Computed values

1. ordered Mg0.5Zn1.5IrSi [P3m1, no. 156]: DFT-r2SCAN nearest neighbours (Ir–Si) 2.35 Å, nearest neighbours (Zn–Zn) 2.64 Å, nearest neighbours (Mg–Zn) 2.70 Å
2. BaTiO3 [P-3m1, no. 164]: DFT-r2SCAN nearest neighbours (Ti–O) 1.94 Å, nearest neighbours (Ba–O) 2.78 Å
3. Ba2GeSe4 [Ama2, no. 40]: r²SCAN+rVV10 nearest neighbours (Ge–Se) 2.37 Å, nearest neighbours (Ba–Se) 3.12 Å
4. Y3GaO [Pm-3m, no. 221]: DFT-r2SCAN nearest neighbours (Y–O) 2.34 Å, nearest neighbours (Y–Ga) 3.31 Å
5. K2LiPuCl6 [P21/c, no. 14]: r²SCAN+U nearest neighbours (Li–Cl) 2.56 Å, nearest neighbours (Pu–Cl) 2.72 Å, nearest neighbours (K–Cl) 3.15 Å
6. K7Nb(SO4)6 [R-3, no. 148]: DFT-r2SCAN nearest neighbours (S–O) 1.46 Å, nearest neighbours (Nb–O) 1.97 Å, nearest neighbours (K–O) 2.68 Å
7. C9H4I2OS2 [P21/c, no. 14]: r²SCAN+rVV10 nearest neighbours (C–H) 1.08 Å, nearest neighbours (C–O) 1.23 Å, nearest neighbours (C–C) 1.36 Å, nearest neighbours (C–S) 1.71 Å, nearest neighbours (C–I) 2.07 Å
8. CoHf6Br15 [Im-3m, no. 229]: r²SCAN+rVV10 nearest neighbours (Co–Hf) 2.44 Å, nearest neighbours (Hf–Br) 2.66 Å
9. NdNiB5O10 [P21/c]: r²SCAN+U nearest neighbours (B–O) 1.34 Å, nearest neighbours (Ni–O) 2.04 Å, nearest neighbours (Nd–O) 2.32 Å
10. Ni2AuGe4 [R-3m]: DFT-r2SCAN nearest neighbours (Ni–Ge) 2.39 Å, nearest neighbours (Ni–Au) 2.59 Å
11. Ba2PaPuO6 [P21/c, no. 14]: r²SCAN+U nearest neighbours (Pa–O) 2.18 Å, nearest neighbours (Pu–O) 2.34 Å, nearest neighbours (Ba–O) 2.68 Å
12. Sr2P7I [P213, no. 198]: r²SCAN+rVV10 nearest neighbours (P–P) 2.16 Å, nearest neighbours (Sr–P) 3.13 Å, nearest neighbours (Sr–I) 3.35 Å
13. CoF2 [Pa-3, no. 205]: r²SCAN+U nearest neighbours (Co–F) 2.06 Å
14. ScMgPt5Si2 [P4/mmm, no. 123]: DFT-r2SCAN nearest neighbours (Si–Si) 2.28 Å, nearest neighbours (Pt–Si) 2.35 Å, nearest neighbours (Mg–Pt) 2.84 Å, nearest neighbours (Sc–Si) 3.06 Å
15. CaNiCu [Cm, no. 8]: DFT-r2SCAN nearest neighbours (Ni–Ni) 2.35 Å, nearest neighbours (Ni–Cu) 2.38 Å, nearest neighbours (Cu–Cu) 2.41 Å, nearest neighbours (Ca–Ni) 2.91 Å, nearest neighbours (Ca–Cu) 2.93 Å
16. Ca2MnNi3As4 [P-4m2, no. 115]: DFT-r2SCAN nearest neighbours (Ni–As) 2.37 Å, nearest neighbours (Mn–As) 2.50 Å, nearest neighbours (Ca–As) 3.14 Å